{"formula": "2H-Ag", "xc": "SCC-DFTB (tight binding)", "cell volume [Å³]": 38.54, "number of atoms in the cell": 2}
{"formula": "Ga3Co4Sc", "sg": "P4/mmm", "xc": "DFT (r2SCAN)", "cell volume [Å³]": 99.76, "number of atoms in the cell": 8, "volume per atom [Å³]": 12.47}
{"formula": "SnZr2GeO8", "sg": "Immm", "xc": "rigid-ion Morse (force field)", "cell volume [Å³]": 281.3, "number of formula units Z": 2}
{"formula": "ordered Cd0.5Zn0.5O", "sg": "R3m", "xc": "DFT (LDA)", "cell volume (hexagonal axes) [Å³]": 161.9, "number of atoms in the cell": 12, "volume per atom [Å³]": 13.50}
{"formula": "Ti15GeO32", "sg": "P-4m2", "xc": "r2SCANh", "cell volume (48 atoms) [Å³]": 540.0}
{"formula": "GaBSb2", "sg": "P-4m2", "xc": "DFT-PBEsol", "cell volume [Å³]": 91.40, "number of atoms in the cell": 4}
{"formula": "ZnMn2O4", "sg": "I41/amd", "xc": "DFT (r2SCAN)", "cell volume [Å³]": 301.0, "number of atoms in the cell": 28}
{"formula": "BAlP2", "sg": "P-4m2", "xc": "DFT-PBEsol", "cell volume (4 atoms) [Å³]": 62.77}
{"formula": "VPaO5", "sg": "Pma2", "xc": "DFT (r2SCAN)", "cell volume [Å³]": 188.7, "number of formula units Z": 2}
{"formula": "CaCu3Si2", "sg": "P6/mmm", "xc": "DFT (r2SCAN)", "cell volume [Å³]": 90.21, "number of formula units Z": 1}
{"formula": "Al6NiTa", "sg": "C2", "xc": "EAM (force field)", "cell volume (Z = 6) [Å³]": 768.4}
{"formula": "CrAg2O4", "sg": "Pnma", "xc": "HSE06+D3", "remark": "D3 may have made this false", "cell volume [Å³]": 384.2, "number of formula units Z": 4, "volume per atom [Å³]": 13.72}
{"formula": "AuLiTe", "sg": "F-43m", "xc": "optB88-vdW", "cell volume (Z = 4) [Å³]": 286.0, "volume per atom [Å³]": 23.84}
{"formula": "GaSiGe2C3N", "sg": "Pm", "xc": "DFT-PBEsol", "cell volume [Å³]": 90.89, "number of atoms in the cell": 8, "volume per atom [Å³]": 11.36}
{"formula": "ordered AgCl0.5I0.5", "sg": "R-3m", "xc": "DFT (LDA)", "cell volume (hexagonal axes, 12 atoms) [Å³]": 269.5}
{"formula": "AlRuMn2", "sg": "F-43m", "xc": "DFT (r2SCAN)", "cell volume [Å³]": 221.9, "number of atoms in the cell": 16}
{"formula": "Ag4MgSc", "sg": "Cmmm", "xc": "DFT (r2SCAN)", "cell volume [Å³]": 217.9, "number of atoms in the cell": 12}
{"formula": "TaTiS4", "sg": "Cc", "xc": "DFT (r2SCAN)", "cell volume [Å³]": 1507, "number of atoms in the cell": 72}
{"formula": "SnGePbSiO8", "sg": "Imm2", "xc": "DFT (r2SCAN)", "cell volume [Å³]": 256.4, "number of formula units Z": 2}
{"formula": "CdHg4S2Se3", "sg": "R3m", "xc": "DFT (r2SCAN)", "cell volume (hexagonal axes) [Å³]": 839.3, "number of formula units Z": 3, "volume per atom [Å³]": 27.98}
{"formula": "Si5GeSb8", "sg": "Pm", "xc": "DFT-PBEsol", "cell volume [Å³]": 451.7, "number of formula units Z": 1}
{"formula": "ordered Hf0.5Zr0.25Ti0.25O2", "sg": "I-4", "xc": "r2SCAN+D3(BJ)", "cell volume (24 atoms) [Å³]": 260.7}
{"formula": "AlK2RbF6", "sg": "Fm-3m", "xc": "hybrid DFT (HSE06)", "cell volume [Å³]": 692.0, "number of atoms in the cell": 40}
{"formula": "Mg4KSb3", "sg": "R-3m", "xc": "PET-MAD-S 1.6 (machine-learned potential)", "cell volume (hexagonal axes, 24 atoms) [Å³]": 723.7}
{"formula": "NbTi3C4", "sg": "Cmmm", "xc": "DFT (r2SCAN)", "cell volume (Z = 2) [Å³]": 166.9}
{"formula": "CrLiO2", "sg": "C2/m", "xc": "rigid-ion Morse (force field)", "remark": "doubtful: it relaxed to a cell whose proportions differ from the given one's by over 8%", "cell volume (8 atoms) [Å³]": 70.35}
{"formula": "t-HfO2", "xc": "DFT (r2SCAN)", "cell volume (Z = 2) [Å³]": 65.61, "volume per atom [Å³]": 10.94}
{"formula": "Ti2As", "sg": "I4/mmm", "xc": "PET-OMat-S (machine-learned potential)", "cell volume [Å³]": 192.8, "number of atoms in the cell": 12}
{"formula": "MgCu2SiSe4", "sg": "I-42m", "xc": "r2SCAN+rVV10", "cell volume (16 atoms) [Å³]": 346.6, "volume per atom [Å³]": 21.66}
{"formula": "FeMo11Si24", "sg": "C2", "xc": "DFT (r2SCAN)", "cell volume [Å³]": 951.8, "number of formula units Z": 2}
{"formula": "Ir5Ti4Hf", "sg": "P4/mmm", "xc": "DFT (r2SCAN)", "cell volume [Å³]": 153.2, "number of formula units Z": 1, "volume per atom [Å³]": 15.32}
{"formula": "Mg2NiRh", "sg": "Fm-3m", "xc": "DFT (r2SCAN)", "cell volume [Å³]": 226.9, "number of formula units Z": 4}